| crystal | symmetry | theory | mean Bader basin volume (Ca) [Å³] | mean Bader basin volume (Mg) [Å³] | mean Bader basin volume (Cu) [Å³] |
|---|---|---|---|---|---|
| orthorhombic Ca$_{3}$MgCu$_{3}$ | Cmcm | r2SCAN | 16.1 | 15.0 | 32.9 |